Calculated properties

SrAu4Zn6 (space group P-6m2)
functional: DFT (r2SCAN)
formation energy relative to the convex hull: 18 meV atom⁻¹
atomization energy per atom: 2.59 eV/atom
electronic DOS g(E$_{F}$): 0.40 per eV per atom
unrenormalised electronic heat capacity coefficient: 10.2 mJ/(mol K²)
crystal density: 10.55 g cm⁻³
E$_{form}$ (SOC): -0.391 eV/atom

Ni$_{6}$SnSb (space group Pmm2)
functional: DFT (r2SCAN)
formation energy relative to the convex hull: 17 meV atom⁻¹
atomization energy per atom: 4.33 eV/atom
electronic DOS g(E$_{F}$): 0.63 per eV per atom
unrenormalised electronic heat capacity coefficient: 11.84 mJ/(mol K²)
crystal density: 9.82 g cm⁻³
E$_{form}$ (SOC): -0.111 eV/atom